YbZr₂Ru₃ (P4/mmm) by r2SCAN → total spin moment 0.00 μB/formula unit
NbFe₄Ru (F4̄3m) by r2SCAN → total spin moment 11.15 μB/formula unit
CrS (C2/c) by PBE+D3 (remark: D3 may have made this false; in its own antiferromagnetic order) → total spin moment 0.00 μB/formula unit
Sr2Bi (I4/mmm) by r2SCAN+rVV10 → total spin moment 0.00 μB/formula unit